Computed values

We ran r2SCAN+U on tetragonal neptunium trioxide [I4/mcm] and found that its largest on-site spin moment (sphere-integrated) is 0.95 μ_B, its avg. spin splitting (VBM − 1 eV to VBM) is 0.047 eV, its avg. spin splitting (CBM to CBM + 1 eV) is 0.066 eV and its energy change from the most favourable altermagnetic order to the most favourable competing order is 4.4 meV per magnetic atom.
We ran r2SCAN meta-GGA on alpha-tellurium dioxide [P4$_{1}$2$_{1}$2] and found that its D$_{calc}$ is 5.86 g cm⁻³, its ΔE vs. competing phases is -63 meV per atom and its energy of cohesion is 3.71 eV atom⁻¹. In the lab, it shows a density of 5.9 g/cm³ and a cohesive energy of 3.57 eV per atom (heats of formation).